Calculated properties

Compound, Symmetry, Method, Result
In3SeZr5, "P6_3/mcm, no. 193", DFT-r2SCAN, Zr 4d contribution to N(E_F) in states per eV per Zr atom 0.93; In 5s contribution to N(E_F) in states per eV per In atom 0.004; In 5p contribution to N(E_F) in states per eV per In atom 0.17; Se 4p contribution to N(E_F) in states per eV per Se atom 0.089
CaPd5Si3, "Pnma, no. 62", DFT-r2SCAN, Ca 3d contribution to N(E_F) in states per eV per Ca atom 0.39; Pd 4d contribution to N(E_F) in states per eV per Pd atom 0.22; Si 3p contribution to N(E_F) in states per eV per Si atom 0.42
ordered YAs0.75P0.25, "Cmmm, no. 65", DFT-r2SCAN, Y 4d contribution to N(E_F) in states per eV per Y atom 0.075; As 4s contribution to N(E_F) in states per eV per As atom 0.00; As 4p contribution to N(E_F) in states per eV per As atom 0.074; P 3p contribution to N(E_F) in states per eV per P atom 0.063
AlCoRuSi, "Pmmm, no. 47", DFT-r2SCAN, Co 3d contribution to N(E_F) in states per eV per Co atom 0.36; Ru 4d contribution to N(E_F) in states per eV per Ru atom 0.25; Al 3p contribution to N(E_F) in states per eV per Al atom 0.070; Si 3p contribution to N(E_F) in states per eV per Si atom 0.12
In2La5Sn2, "Cmce, no. 64", DFT-r2SCAN, La 5d contribution to N(E_F) in states per eV per La atom 0.94; La 4f contribution to N(E_F) in states per eV per La atom 0.096; In 5s contribution to N(E_F) in states per eV per In atom 0.028; In 5p contribution to N(E_F) in states per eV per In atom 1.00; Sn 5s contribution to N(E_F) in states per eV per Sn atom 0.018; Sn 5p contribution to N(E_F) in states per eV per Sn atom 0.22
Nb5Pt4Au, P4/mmm, DFT-r2SCAN, Nb 4d contribution to N(E_F) in states per eV per Nb atom 0.74; Pt 5d contribution to N(E_F) in states per eV per Pt atom 0.32; Au 5d contribution to N(E_F) in states per eV per Au atom 0.16
GeMn2Ni5, "Pbam, no. 55", DFT-r2SCAN, Mn 3d contribution to N(E_F) in states per eV per Mn atom 0.14; Ni 3d contribution to N(E_F) in states per eV per Ni atom 0.39; Ge 4s contribution to N(E_F) in states per eV per Ge atom 0.052; Ge 4p contribution to N(E_F) in states per eV per Ge atom 0.24
CuZn2, "Cmcm, no. 63", DFT-r2SCAN, Cu 3d contribution to N(E_F) in states per eV per Cu atom 0.069; Zn 3d contribution to N(E_F) in states per eV per Zn atom 0.007
AlCu2Pt8, "C2/m, no. 12", DFT-r2SCAN, Pt 5d contribution to N(E_F) in states per eV per Pt atom 0.77; Cu 3d contribution to N(E_F) in states per eV per Cu atom 0.23; Al 3p contribution to N(E_F) in states per eV per Al atom 0.15
CoIn2, "P-1, no. 2", DFT-r2SCAN, Co 3d contribution to N(E_F) in states per eV per Co atom 0.81; In 5s contribution to N(E_F) in states per eV per In atom 0.066; In 5p contribution to N(E_F) in states per eV per In atom 0.23
TaRu3, Imm2, DFT-r2SCAN, Ta 5d contribution to N(E_F) in states per eV per Ta atom 0.40; Ru 4d contribution to N(E_F) in states per eV per Ru atom 0.58
CuMg3Pt4, "P4/mmm, no. 123", DFT-r2SCAN, Pt 5d contribution to N(E_F) in states per eV per Pt atom 0.20; Cu 3d contribution to N(E_F) in states per eV per Cu atom 0.11
Nb3Se5, "P1, no. 1", DFT-r2SCAN, Nb 4d contribution to N(E_F) in states per eV per Nb atom 0.14; Se 4p contribution to N(E_F) in states per eV per Se atom 0.024
MnNbPd6, "P4/mmm, no. 123", DFT-r2SCAN, Nb 4d contribution to N(E_F) in states per eV per Nb atom 0.38; Mn 3d contribution to N(E_F) in states per eV per Mn atom 0.12; Pd 4d contribution to N(E_F) in states per eV per Pd atom 0.17
type-II clathrate Na3Si17, -, DFT-r2SCAN, Si 3p contribution to N(E_F) in states per eV per Si atom 0.19
BiCrIrO6, "P4_2nm, no. 102", r²SCAN+U, Bi 6s contribution to N(E_F) in states per eV per Bi atom 0.056; Bi 6p contribution to N(E_F) in states per eV per Bi atom 0.006; Cr 3d contribution to N(E_F) in states per eV per Cr atom 0.043; Ir 5d contribution to N(E_F) in states per eV per Ir atom 0.28; O 2p contribution to N(E_F) in states per eV per O atom 0.056